Simulation summary

According to DFT-LDA, AuAgBr6 (P312) has a unit cell volume of 200.0 Å³ and a number of atoms in the cell of 8. At the SevenNet-0 (machine-learned potential) level, trigonal TiWNb2Co8 (P3m1, No. 156) shows a unit cell volume (12 atoms) of 149.6 Å³ and a volume per atom of 12.47 Å³. According to DFT (PBEsol), monoclinic Sn3STe2 (Cm, No. 8) has a unit cell volume of 341.0 Å³, a number of atoms in the cell of 12 and a volume per atom of 28.42 Å³. At the DFT (PBEsol) level, Li3TaSe2Te2 (Cmm2) shows a unit cell volume of 513.3 Å³ and a number of atoms in the cell of 16. According to MACE-MPA-0 (machine-learned potential), Na3SbSeS3 (R3m) has a unit cell volume (hexagonal axes) of 601.3 Å³ and a number of atoms in the cell of 24. According to vdW-DF, rhombohedral CsScTe2 (R-3m, No. 166) has a unit cell volume (hexagonal axes) of 453.2 Å³ and a number of atoms in the cell of 12. At the HSE06 hybrid DFT level, tetragonal MoRu2Cu (P4/mmm, No. 123) shows a unit cell volume of 54.12 Å³, a number of formula units Z of 1 and a volume per atom of 13.53 Å³. At the r2SCAN meta-GGA level, monoclinic Pb3Zr2SnO9 (Cm, No. 8) shows a unit cell volume (Z = 2) of 433.1 Å³. At the PET-OMat-S+D3(BJ) (machine-learned potential) level, triclinic CsH5P2O8 (P-1, No. 2) shows a unit cell volume of 389.7 Å³ and a number of atoms in the cell of 32. At the r2SCAN+rVV10 level, orthorhombic Mo3W5Cr (Imm2, No. 44) shows a unit cell volume (18 atoms) of 274.4 Å³. According to r2SCAN meta-GGA, monoclinic Lu2Mg3O6 (C2/c, No. 15) has a unit cell volume of 518.3 Å³, a number of formula units Z of 4 and a volume per atom of 11.78 Å³. At the PET-OMat-S (machine-learned potential) level, tetragonal WFePtNi (P4mm, No. 99) shows a unit cell volume of 54.64 Å³, a number of formula units Z of 1 and a volume per atom of 13.66 Å³. At the r2SCAN meta-GGA level, orthorhombic Y3Mg4Pt4 (Immm, No. 71) shows a unit cell volume (22 atoms) of 456.7 Å³ and a volume per atom of 20.76 Å³. At the PET-MAD-S 1.6 (machine-learned potential) level, ReO3-type tungsten(VI) oxide shows a unit cell volume of 54.68 Å³, a number of atoms in the cell of 4 and a volume per atom of 13.67 Å³. According to r2SCAN meta-GGA, monoclinic InNbO4 (indium niobate) (P2/c, No. 13) has a unit cell volume of 145.1 Å³ and a number of formula units Z of 2. According to DFT (PBEsol), rhombohedral TaCr2C2 (R-3m, No. 166) has a unit cell volume (hexagonal axes) of 154.6 Å³, a number of formula units Z of 3 and a volume per atom of 10.30 Å³. At the optB86b-vdW level, rhombohedral Ti2SbS (R3m, No. 160) shows a unit cell volume (hexagonal axes) of 211.8 Å³ and a number of formula units Z of 3. According to DFT-LDA, cubic PtSi (platinum silicide) (Fm-3m, No. 225) has a unit cell volume of 123.3 Å³ and a number of formula units Z of 4. At the MACE-MPA-0 (machine-learned potential) level, Cd5Be3S7Te (Cm) shows a unit cell volume of 708.5 Å³, a number of atoms in the cell of 32 and a volume per atom of 22.14 Å³. At the MACE-MPA-0 (machine-learned potential) level, monoclinic Pb3Sn2SeSTe3 (C2, No. 5) shows a unit cell volume (Z = 4) of 1274 Å³. According to r2SCAN meta-GGA, hexagonal La3Pd2CuAl3 (P-62m, No. 189) has a unit cell volume (9 atoms) of 196.6 Å³. At the revTPSS level, Ca5Pd (P-62m) shows a unit cell volume of 196.8 Å³, a number of atoms in the cell of 6 and a volume per atom of 32.80 Å³. At the r2SCAN meta-GGA level, orthorhombic Ca2Ag3 (Cmce, No. 64) shows a unit cell volume of 490.6 Å³ and a number of formula units Z of 4. According to r2SCAN meta-GGA, orthorhombic Na2PdSe2 (Cmc21, No. 36) has a unit cell volume of 449.6 Å³ and a number of formula units Z of 4. According to r2SCAN+rVV10, orthorhombic Hf2TiC2 (Fddd, No. 70) has a unit cell volume of 1114 Å³ and a number of atoms in the cell of 80. According to PET-OMAD-S (machine-learned potential), NbP (Fm-3m) has a unit cell volume of 127.4 Å³ and a number of atoms in the cell of 8. At the rVV10 level, orthorhombic VS3 (Cmcm, No. 63) (remark: not the ground state; doubtful: a missing or small moment may come from starting with too little spin, or none) shows a unit cell volume (Z = 4) of 286.6 Å³. According to DFT-LDA, cubic K3BiCl6 (Fm-3m, No. 225) has a unit cell volume (40 atoms) of 1314 Å³ and a volume per atom of 32.86 Å³. According to SevenNet-0 (machine-learned potential), chalcopyrite MgSiP2 (I-42d) has a unit cell volume (Z = 4) of 339.2 Å³ and a volume per atom of 21.20 Å³. According to r2SCAN meta-GGA, CuSe (F-43m) has a unit cell volume of 161.0 Å³, a number of atoms in the cell of 8 and a volume per atom of 20.13 Å³. At the HSE06 hybrid DFT level, tetragonal LiSr2CuO4 (P4/mmm, No. 123) shows a unit cell volume of 104.6 Å³ and a number of atoms in the cell of 8. At the AM05 level, hexagonal close-packed titanium shows a unit cell volume of 33.76 Å³, a number of atoms in the cell of 2 and a volume per atom of 16.88 Å³.